DFT results

Mg3Nb2O8 (space group C2/c)
functional: r2SCAN+U
net moment per formula unit: 0.00 μB